First-principles data

Mg3BN3 (space group P4/mmm, No. 123) was studied in HSE06, where its volume of the conventional unit cell (7 atoms) equals 74.35 Å³.
InSBr (space group Pmn21) was studied in LDA, where its unit-cell volume equals 162.4 Å³ and its number of atoms in the cell equals 6.
HfNi6Ge6 (space group P6/mmm, No. 191) was studied in HSE06, where its volume of the unit cell equals 171.6 Å³ and its number of formula units Z equals 1.
Li2CuAlAs2 (space group R3m, No. 160) was studied in PBEsol, where its volume of the conventional unit cell (hexagonal axes, 18 atoms) equals 301.3 Å³.
alpha-VO(SO4) was studied in r2SCAN+U+rVV10, where its unit cell volume equals 153.7 Å³, its number of formula units Z equals 2 and its volume per atom equals 10.98 Å³.
Within r²SCAN, LuAgS2 (space group Pnma, No. 62) is found to have a volume of the unit cell of 347.0 Å³, a number of formula units Z of 4 and a volume per atom of 21.69 Å³.
GdIBrCl (space group P-1, No. 2) was studied in r2SCAN+D4, where its cell volume V equals 304.1 Å³ and its number of formula units Z equals 2.
Within r²SCAN, A15-type V3Ge is found to have a volume of the unit cell of 106.5 Å³ and a number of atoms in the cell of 8.